Calculated properties

When NiPt6V [P4/mmm, tetragonal] is calculated with r2SCAN (remark: metallic, and in good metals electrons carry most of the heat), the bulk modulus divided by modulus of rigidity is 2.37, the longitudinal wave velocity is 4.55 km s⁻¹, the sound velocity vT (shear mode) is 2.37 km s⁻¹, the mean sound speed is 2.65 km s⁻¹, the θ_Debye is 323 K and the minimum lattice thermal conductivity κ_min is 0.87 W/(m·K).